Computed values

ScFeCo2C (space group P4/mmm)
functional: DFT (r2SCAN)
remark: other calculations of this phase find no net moment
total magnetic moment per formula unit: 1.96 μB

Ti$_{2}$MnS$_{6}$ (space group C2/m, monoclinic)
functional: rVV10
remark: other calculations of this phase find no net moment
total magnetic moment per formula unit: 2.94 μB

VPd$_{4}$Pt$_{3}$ (space group Immm, orthorhombic)
functional: DFT (r2SCAN)
magnetic moment: 0.00 μB per formula unit

Ca$_{2}$MgMn$_{2}$O$_{7}$ (space group I4/mmm, tetragonal)
functional: DFT (r2SCAN)
net magnetic moment: 0.00 μB per formula unit

TiW$_{3}$ (space group Immm, orthorhombic)
functional: DFT (r2SCAN)
total spin moment per formula unit: 0.00 μB

Ba$_{24}$MoTe$_{15}$O$_{72}$ (space group P3m1, trigonal)
functional: DFT (r2SCAN)
magnetic moment: 0.00 μB per formula unit

Fe$_{2}$CoGe (space group P4/mmm, tetragonal)
functional: DFT-PBEsol
magnetic moment: 5.08 μB/formula unit

BiSbNi2O6 (space group R3)
functional: PBE+U
total spin moment per formula unit: 0.00 μB

ABW-type CsFeSiO$_{4}$
functional: r2SCAN+U
magnetic moment: 0.00 μB/formula unit

Cr3NAs (space group I4/mcm)
functional: DFT (r2SCAN)
magnetic moment per formula unit: 3.62 μB

tungsten carbide (space group R$\bar{3}$m, rhombohedral)
functional: DFT (r2SCAN)
total spin moment: 0.00 μB/formula unit

Gd$_{2}$Pt (space group Pnma, orthorhombic)
functional: DFT (r2SCAN)
remark: the magnetic order is undecided
magnetic moment: 15.23 μB/formula unit